DFT results

At the r2SCAN+U level, ZnV$_3$O$_7$ in P-1, no. 2 (for T = 300 K) shows a median group velocity of heat-carrying phonons along the direction of lowest thermal conductivity of 2.3 km s⁻¹ and a median lifetime of heat-carrying phonons along the direction of lowest thermal conductivity of 8.5 ps. According to r2SCAN+rVV10, Ga$_2$CrS$_4$ in P-1, no. 2 (for T = 600 K) has a median group velocity of heat-carrying phonons along the direction of lowest thermal conductivity of 1.8 km s⁻¹ and a median lifetime of heat-carrying phonons along the direction of lowest thermal conductivity of 46 ps. At the r2SCAN meta-GGA level, KYBeF$_6$ in P2$_1$/m, no. 11 (for T = 300 K) shows a median speed of heat-carrying phonons of 2.1 km s⁻¹. According to r2SCAN+rVV10, P$_2$TeSe$_6$ in R3, no. 146 (for T = 300 K) has a median group velocity of heat-carrying phonons along the direction of lowest thermal conductivity of 1.1 km s⁻¹ and a median lifetime of heat-carrying phonons along the direction of lowest thermal conductivity of 18 ps. At the r2SCAN meta-GGA level, europium thioaluminate in Cccm, no. 66 (for T = 600 K) shows a median velocity of phonons carrying heat along the best-conducting direction of 2.9 km s⁻¹ and a median τ of heat-carrying phonons along the κ$_{max}$ direction of 2.0 ps. At the r2SCAN+rVV10 level, 2H-chromium diselenide (for T = 600 K) shows a median velocity of phonons carrying heat along the best-conducting direction of 2.3 km s⁻¹ and a median τ of heat-carrying phonons along the κ$_{max}$ direction of 15 ps. According to r2SCAN+rVV10, Sc2CF2 in P-3m1 (at 300 K) has a median velocity of phonons carrying heat along the best-conducting direction of 3.5 km s⁻¹ and a median τ of heat-carrying phonons along the κ$_{max}$ direction of 2.8 ps. According to r2SCAN meta-GGA, AgZnAlF$_6$ in P-31c, no. 163 (for T = 300 K) has a median velocity of phonons carrying heat along the best-conducting direction of 1.5 km s⁻¹ and a median τ of heat-carrying phonons along the κ$_{max}$ direction of 3.5 ps. At the r2SCAN meta-GGA level, tellurium trioxide in P6$_3$22, no. 182 (for T = 300 K) shows a median group velocity of heat-carrying phonons along the direction of lowest thermal conductivity of 2.9 km s⁻¹ and a median lifetime of heat-carrying phonons along the direction of lowest thermal conductivity of 43 ps. At the r2SCAN meta-GGA level, Na$_5$Tb$_4$Si$_4$O$_{16}$F in I-4, no. 82 (for T = 300 K) shows a median speed of heat-carrying phonons of 2.8 km s⁻¹. At the r2SCAN+rVV10 level, AuF in P21/m (at 600 K) shows a median group velocity of heat-carrying phonons along the direction of lowest thermal conductivity of 0.75 km s⁻¹ and a median lifetime of heat-carrying phonons along the direction of lowest thermal conductivity of 4.3 ps. According to r2SCAN meta-GGA, YZnAsO in P4/nmm, no. 129 (for T = 600 K) has a median group velocity of heat-carrying phonons along the direction of lowest thermal conductivity of 2.5 km s⁻¹ and a median lifetime of heat-carrying phonons along the direction of lowest thermal conductivity of 14 ps.